* La4Ni3PtSn2 (space group Cm): MACE-MPA-0 (machine-learned potential) volume of the conventional unit cell (20 atoms) 473.5 Å³, volume per atom 23.67 Å³
* BiSbTe (space group P3m1): r2SCAN+rVV10 volume of the conventional unit cell 300.9 Å³, number of atoms in the cell 9, volume per atom 33.43 Å³
* BaCaSe2 (space group P63/mmc): PBEsol unit cell volume 237.2 Å³, number of atoms in the cell 8
* trigonal Te: PBEsol conventional cell volume 95.24 Å³, number of atoms in the cell 3, volume per atom 31.75 Å³
* GeO4Pt (space group Cmmm): HISS volume of the unit cell 117.8 Å³, number of atoms in the cell 12
* Ir4Rb3Te8 (space group R-3m): r²SCAN conventional cell volume (hexagonal axes, 45 atoms) 1403 Å³
* CeH2I4U (space group P-6m2): r2SCAN+rVV10 volume of the unit cell (Z = 1) 229.8 Å³, volume per atom 28.72 Å³
* BaAu2Sn2 (space group P21/m): HSE03+SOC cell volume 261.8 Å³, number of formula units Z 2
* B2CHf3 (space group I4/mmm): SevenNet-l3i5 (machine-learned potential) unit cell volume (Z = 2) 163.2 Å³
* HgSeSn (space group Cmme): rev-vdW-DF2 conventional cell volume 326.6 Å³, number of atoms in the cell 12
* AuAsTe4 (space group C2/m): PBEsol unit cell volume 312.8 Å³, number of atoms in the cell 12
* Ruddlesden-Popper O4Sr2Ti (space group I4/mmm): PBEsol unit cell volume (Z = 2) 188.1 Å³, volume per atom 13.44 Å³
* CdMg2O3 (space group P-3m1): r²SCAN unit cell volume 63.27 Å³, number of formula units Z 1
* AuPd5Ta4 (space group Cmmm): rev-vdW-DF2 unit cell volume 323.9 Å³, number of formula units Z 2, volume per atom 16.20 Å³
* Co2Y3Zn (space group P4/mmm): MACE-MPA-0 (machine-learned potential) cell volume (6 atoms) 121.3 Å³
* Au2Pd3Y (space group Cmmm): MS-PBEl unit cell volume 221.6 Å³, number of atoms in the cell 12